Simulation summary

At the r2SCAN level, the (100) surface of TiWCu (space group #129) (terminated by a half layer of TiWCu over TiWCu) shows a surface energy of 3.1 J m-2. According to r2SCAN+rVV10, Cs$_4$AuH$_2$Cl (space group #10) has an E_above_hull of 51 meV atom⁻¹, a cohesive energy (E$_{coh}$) of 2.38 eV per atom, a crystallographic density D$_x$ of 4.29 g/cm^3 and an energy of formation including the spin-orbit interaction of -0.749 eV per atom. At the r2SCAN level, Co$_2$ZnAl$_3$ (space group #123) shows a resistivity–mean free path product along the worst axis of 54.1 ×10⁻¹⁶ Ω m². At the r2SCAN+U level, NiCo(TeO$_3$)$_2$ (space group #5) shows a mean vibrational wavenumber of the Ni sublattice of 215 1/cm, a mean vibrational wavenumber of the Co sublattice of 203 1/cm, a mean vibrational wavenumber of the Te sublattice of 174 1/cm and a mean vibrational wavenumber of the O sublattice of 425 1/cm. At the r2SCAN level, CaYCuAs$_2$ (space group #186) shows a bulk/shear modulus ratio of 1.50, a longitudinal wave velocity of 5.14 km/s, a shear-wave speed c$_s$ of 3.05 km/s, a Debye velocity of 3.38 km/s, a Debye temp. of 360 K and an amorphous limit of the lattice thermal conductivity of 0.80 W/(m K). According to GW (G0W0 from r2SCAN), LiNbO3-type NiTiO$_3$ has a calculated minimum direct band gap of 3.44 eV, a bandgap calculated with spin–orbit coupling (SOC) of 3.42 eV, a QP renormalization factor Z$_{VBM}$ of 0.68 and a quasiparticle residue at the bottom of the conduction band of 0.69. At the r2SCAN level, ThRu$_2$Si$_2$ (space group #139) shows a calculated energy band gap of 0.0 eV. According to r2SCAN+rVV10, SnAs$_4$S$_7$ (space group #11) has a conduction-band effective mass of 0.32 m_0.